- orthorhombic Cd2HgSeTe2 in Imm2: HSE06 hybrid DFT calculated band gap 0.85 eV